Computed values

formula; space group; method; energy above the ground-state hull [meV atom⁻¹]; E_coh per atom [eV per atom]; density of states at the Fermi level [per eV per atom]; γ_bare [mJ/(mol K²)]; density [g/cm3]; ΔE_f with SOC [eV per atom]
Ca3Cu6Sn5; Immm; r2SCAN meta-GGA; 16; 3.61; 0.36; 11.9; 6.54; -0.333